| formula | symmetry | case | theory | film RI at 365 nm | extinction coefficient k of the film at 365 nm |
|---|---|---|---|---|---|
| TiNiSb | F-43m | gap: HSE06, wavelength: 365, period: 100, width: 30, height: 150 | PBEsol, with independent particles | 3.25 | 2.37 |
| Sc6As5Te | C2/m | gap: HSE06, wavelength: 365, period: 100, width: 30, height: 150 | PBEsol, with independent particles | 2.91 | 2.31 |